Simulation summary

- TiSnS₄ in P4̄m2: PET-OMat-S (machine-learned potential) unit cell volume (24 atoms) 535.7 Å³